| Compound | Symmetry | Functional | Result |
|---|---|---|---|
| B2 FeAl | - | DFT-PBEsol | cell volume V 23.05 Å³; number of atoms in the cell 2; volume per atom 11.53 Å³ |
| Na4Sb3Br3 | Cm | DFT-PBEsol | cell volume V (20 atoms) 599.9 Å³ |
| Pd5Cu | P-6m2 | SevenNet-0 (machine-learned potential) | cell volume V (6 atoms) 89.56 Å³ |
| Co2NiPtGe2Si2 | Pmm2 | DFT-PBEsol | cell volume V (Z = 1) 101.1 Å³; volume per atom 12.63 Å³ |
| ErSI | Pmmn | r2SCAN+rVV10 | cell volume V (Z = 2) 197.9 Å³ |
| In2AlPSb2 | I-4m2 | DFT-PBE | cell volume V 369.1 Å³; number of atoms in the cell 12; volume per atom 30.76 Å³ |
| Bi3ScTa12O36 | Pm | r2SCANh | cell volume V (52 atoms) 651.6 Å³ |
| ScMnAu4 | P4/mmm | DFT-PBEsol | cell volume V (Z = 1) 101.8 Å³ |
| NiTi2NbN5 | P-6m2 | DFT-r2SCAN | cell volume V (9 atoms) 99.99 Å³; volume per atom 11.11 Å³ |
| Bi4Ti9O18 | Pmmm | DFT-r2SCAN | cell volume V (Z = 2) 851.3 Å³ |
| K2HfTe2Br | P-3m1 | r2SCAN+rVV10 | cell volume V 188.4 Å³; number of atoms in the cell 6 |
| NaSbP2 | Fd-3m | DFT-PBEsol | cell volume V 1521 Å³; number of formula units Z 8 |